Computed values

| Compound | Symmetry | Theory | Width of the fully spin-polarized energy window below the VBM [eV] | Fully spin-polarised energy range at the bottom of the conduction band [eV] |
|---|---|---|---|---|
| CuSb3(PO4)6 | No. 146 | r2SCAN meta-GGA | 0.08 | 2.08 |
| LiEuPS4 | No. 142 | r2SCAN meta-GGA | 2.67 | 0.07 |
| CsLaCoCl6 | No. 5 | r2SCAN+U+rVV10 | 0.07 | 1.26 |